DFT results

Crystal, Symmetry, Case, Functional, Remark, Result
ZrTe3O8, #206, -, r2SCAN meta-GGA, -, "calculated direct gap Eg,dir with spin-orbit coupling included 4.11 eV"
Y4Rh4Ge3, C2/c, -, r2SCAN meta-GGA, -, Ge 4p PDOS per atom integrated over occupied states 3.0; normalized first moment of the occupied Ge 4p projected density of states about EF -3.23 eV
HfZrO4 (HZO), #7, "Ga–Al complex (GaHf–AlZr), compositionally ordered alloy", r2SCAN meta-GGA, -, "binding energy ((Al_Zr-Ga_Hf)[2-] from Al_Zr[-] + Ga_Hf[-], energy released on pairing) 0.14 eV"
rock-salt SnTe, Fm-3m, holes, r2SCAN + spin-orbit coupling, "The undoped crystal's own electrons and holes change the coefficient by 10 μV/K or more up to 10¹⁸ per cm³ at 300 K, up to 10¹⁹ at 600 K and up to 10²⁰ at 900 K, and the second set's often at heavier doping and lower temperature too. Those values hang on the gap, and on giving electrons and holes the same relaxation time. r2SCAN usually makes a gap too narrow. HSE06 gives these bands a gap of 0.06 eV", peak thermoelectric power factor per relaxation time at room temperature for a thermopower magnitude of 100 μV/K or more 6.5 ×10¹⁰ W/(m K² s)